Simulation summary

When RbEuSiS$_{4}$ (#19) is calculated with r2SCAN+rVV10, the mean Bader basin volume (Rb) is 28.5 Å³, the mean Bader basin volume (Eu) is 17.9 Å³, the mean Bader basin volume (Si) is 5.4 Å³ and the mean Bader basin volume (S) is 32.4 Å³.
We ran r²SCAN on Ca8CuZn2 (Cm) and found that its mean Bader basin volume (Ca) is 23.1 Å³, its mean Bader basin volume (Cu) is 58.2 Å³ and its mean Bader basin volume (Zn) is 61.5 Å³.
When RbCrMo2O8 (P-3m1) is calculated with r2SCAN+U, the mean Bader basin volume (Rb) is 25.4 Å³, the mean Bader basin volume (Cr) is 7.5 Å³, the mean Bader basin volume (Mo) is 11.5 Å³ and the mean Bader basin volume (O) is 17.7 Å³.
When AuGa$_{2}$Se$_{4}$ (#111) is calculated with r2SCAN+rVV10, the mean Bader basin volume (Au) is 25.9 Å³, the mean Bader basin volume (Ga) is 14.4 Å³ and the mean Bader basin volume (Se) is 29.2 Å³.
We ran r2SCAN+U on CoGeIrO$_{6}$ (#163) and found that its mean Bader basin volume (Co) is 9.2 Å³, its mean Bader basin volume (Ge) is 6.1 Å³, its mean Bader basin volume (Ir) is 10.7 Å³ and its mean Bader basin volume (O) is 11.3 Å³.
We ran r²SCAN on ordered Sr$_{0.75}$Ca$_{0.25}$Si$_{2}$ (#155) and found that its mean Bader basin volume (Sr) is 19.5 Å³, its mean Bader basin volume (Ca) is 15.3 Å³ and its mean Bader basin volume (Si) is 25.1 Å³.
When Cu$_{3}$Ta$_{8}$S$_{24}$ (#6) is calculated with r²SCAN, the mean Bader basin volume (Cu) is 12.6 Å³, the mean Bader basin volume (Ta) is 12.1 Å³ and the mean Bader basin volume (S) is 24.2 Å³.
We ran r²SCAN on La$_{2}$Au$_{3}$Ga (#44) and found that its mean Bader basin volume (La) is 22.9 Å³, its mean Bader basin volume (Au) is 27.8 Å³ and its mean Bader basin volume (Ga) is 20.1 Å³.
We ran r²SCAN on YAg2Al2 (I4/mmm) and found that its mean Bader basin volume (Y) is 17.2 Å³, its mean Bader basin volume (Ag) is 29.3 Å³ and its mean Bader basin volume (Al) is 12.0 Å³.
When Li$_{2}$Ni$_{2}$PtO$_{6}$ (#12) is calculated with r2SCAN+U, the mean Bader basin volume (Li) is 3.1 Å³, the mean Bader basin volume (Ni) is 7.7 Å³, the mean Bader basin volume (Pt) is 12.4 Å³ and the mean Bader basin volume (O) is 12.4 Å³.
When Rh$_{2}$IrCu (#123) is calculated with r²SCAN, the mean Bader basin volume (Rh) is 14.0 Å³, the mean Bader basin volume (Ir) is 14.5 Å³ and the mean Bader basin volume (Cu) is 10.9 Å³.
We ran r2SCAN+rVV10 on C9H11IO3 (P-1) and found that its mean Bader basin volume (C) is 8.2 Å³, its mean Bader basin volume (H) is 5.9 Å³, its mean Bader basin volume (O) is 15.5 Å³ and its mean Bader basin volume (I) is 47.1 Å³.
When MgPd$_{2}$Au$_{3}$ (#2) is calculated with r²SCAN, the mean Bader basin volume (Mg) is 5.5 Å³, the mean Bader basin volume (Pd) is 17.6 Å³ and the mean Bader basin volume (Au) is 19.3 Å³.
When EuIrGe$_{2}$ (#63) is calculated with r²SCAN, the mean Bader basin volume (Eu) is 19.5 Å³, the mean Bader basin volume (Ir) is 23.4 Å³ and the mean Bader basin volume (Ge) is 19.5 Å³.
When C$_{10}$H$_{15}$N$_{3}$OS (#2) is calculated with r2SCAN+rVV10, the mean Bader basin volume (C) is 8.4 Å³, the mean Bader basin volume (H) is 6.2 Å³, the mean Bader basin volume (O) is 17.6 Å³, the mean Bader basin volume (N) is 15.9 Å³ and the mean Bader basin volume (S) is 23.7 Å³.
We ran r2SCAN+rVV10 on SrLaPd2Sb2 (P-3m1) and found that its mean Bader basin volume (Sr) is 19.7 Å³, its mean Bader basin volume (La) is 22.6 Å³, its mean Bader basin volume (Pd) is 25.2 Å³ and its mean Bader basin volume (Sb) is 31.9 Å³.
We ran r²SCAN on Zr6AuTe2 (P-62m) and found that its mean Bader basin volume (Zr) is 18.3 Å³, its mean Bader basin volume (Au) is 28.0 Å³ and its mean Bader basin volume (Te) is 31.1 Å³.
When Mg$_{2}$IrPt (#123) is calculated with r²SCAN, the mean Bader basin volume (Mg) is 4.9 Å³, the mean Bader basin volume (Ir) is 25.5 Å³ and the mean Bader basin volume (Pt) is 24.8 Å³.
When ZnGa$_{3}$Sn (#11) is calculated with r²SCAN, the mean Bader basin volume (Zn) is 15.7 Å³, the mean Bader basin volume (Ga) is 19.6 Å³ and the mean Bader basin volume (Sn) is 25.3 Å³.
We ran r²SCAN on cubic Tl2PaTaO6 (Fm-3m) and found that its mean Bader basin volume (Tl) is 23.2 Å³, its mean Bader basin volume (Pa) is 15.4 Å³, its mean Bader basin volume (Ta) is 9.1 Å³ and its mean Bader basin volume (O) is 13.0 Å³.
We ran r²SCAN on Pu$_{2}$Pt$_{2}$Sn (#127) and found that its mean Bader basin volume (Pu) is 20.1 Å³, its mean Bader basin volume (Pt) is 23.8 Å³ and its mean Bader basin volume (Sn) is 25.7 Å³.
When RaCa(BO$_{3}$)F (#8) is calculated with r²SCAN, the mean Bader basin volume (Ra) is 28.1 Å³, the mean Bader basin volume (Ca) is 11.1 Å³, the mean Bader basin volume (B) is 1.8 Å³, the mean Bader basin volume (O) is 16.4 Å³ and the mean Bader basin volume (F) is 15.7 Å³.
When SrPd$_{4}$Te$_{2}$ (#136) is calculated with r²SCAN, the mean Bader basin volume (Sr) is 18.3 Å³, the mean Bader basin volume (Pd) is 18.5 Å³ and the mean Bader basin volume (Te) is 25.6 Å³.
We ran r²SCAN on Mg3IrCu (Cmcm) and found that its mean Bader basin volume (Mg) is 6.6 Å³, its mean Bader basin volume (Ir) is 38.6 Å³ and its mean Bader basin volume (Cu) is 22.6 Å³.